With r²SCAN, we obtain for a neutral S vacancy in Pd6Ag2S (Fm-3m) (S-rich) an energy of formation of 2.09 eV.